DFT results

r2SCAN gives Ti₂CaO₅ (Pmmn, orthorhombic) a 11 component of the elastic stiffness tensor in Voigt notation of 207 GPa, a 12 component of the elastic stiffness tensor in Voigt notation of 87.3 GPa, a 13 component of the elastic stiffness tensor in Voigt notation of 57.0 GPa, a 22 component of the elastic stiffness tensor in Voigt notation of 163 GPa, a 23 component of the elastic stiffness tensor in Voigt notation of 24.9 GPa and a 33 component of the elastic stiffness tensor in Voigt notation of 69.9 GPa.